LDA run on Cs2TeCl4I2 [I4/mmm] (remark: doubtful: it includes the strain energy of another functional's geometry) finished: heat of formation = -1.37 eV/atom
PBEsol run on YAu2Al4Si [P4/nmm], neutral Al-on-Au antisite (8-fold site), 32-atom cell finished: near-Fermi-level density of states (DOS, window half-width ≈ 0.4 eV) = 0.283 states/eV per atom
PET-OMat-S (machine-learned potential) run on TaNb₅C₃S₆ [Cm, No. 8] (remark: doubtful: it includes the strain energy of another functional's geometry) finished: heat of formation = -0.89 eV/atom
r2SCAN run on KNb₃O₈ [Cmcm, No. 63], at 300 K finished: lattice thermal conductivity along the a axis within a single 100 nm grain = 4.7 W/mK, κL ∥ b (within one 100 nm grain) = 0.73 W/mK, lattice thermal conductivity along the c axis within a single 100 nm grain = 1.8 W/mK
revPBE run on BaGd₂ZnO₅ [Pnma, No. 62] finished: electronic contribution to the dielectric constant = 4.77
HSE06 run on GaRhO₃ [R-3, No. 148] finished: calculated minimum vertical gap between the valence and conduction bands = 3.39 eV, calculated band gap in the presence of spin-orbit coupling = 3.34 eV
r2SCAN run on ScFeGe [I4/mmm] finished: heat of formation = -0.55 eV/atom
r2SCAN+U run on SnV₂(P₂O₇)₂ [P1, No. 1] finished: mean net atomic charge of Sn from Bader analysis = 1.59 e, mean net atomic charge of V from Bader analysis = 2.08 e, mean net atomic charge of P from Bader analysis = 3.89 e, mean net atomic charge of O from Bader analysis = -1.52 e
r2SCAN with HSE06 band edges run on SrZrF₆ [Cmme, No. 67], Zrᵢ, in the growth that favours it most (remark: further charges may be stable) finished: formation energy E_f of the defect with charge +4 for a Fermi level at the top of the valence band = -19.45 eV, formation energy E_f of the defect with charge +3 for a Fermi level at the top of the valence band = -15.09 eV, formation energy E_f of the defect with charge +2 for a Fermi level at the top of the valence band = -9.91 eV, formation energy E_f of the defect with charge +1 for a Fermi level at the top of the valence band = -2.81 eV, formation energy E_f of the defect with charge 0 for a Fermi level at the top of the valence band = 4.42 eV
DD-RSH-CAM run on hexagonal Y₂O₂S [P-3m1, No. 164], Mg_Y (remark: further charges may be stable) finished: (0/-1) charge transition level above the VBM = 0.66 eV, (0/-1) charge transition level below the CBM = 4.22 eV
r2SCAN run on Cd₆BeNiCr₁₆S₃₂ [Cm, No. 8], (11-1) surface (remark: may be polar) finished: surface energy per unit area = 0.99 J/m²
r2SCAN run on amorphous SiO2, S on Si's site, mean over sites, Fermi level at the valence band's top, against orthorhombic S8 and Si (remark: the same calculation in HSE06 failed its lab check; a learned potential made the glass) finished: defect formation energy E_f in the +2 charge state = 5.07 eV, defect formation energy E_f in the +1 charge state = 7.01 eV, defect formation energy E_f in the 0 charge state = 8.29 eV, defect formation energy E_f in the -1 charge state = 12.91 eV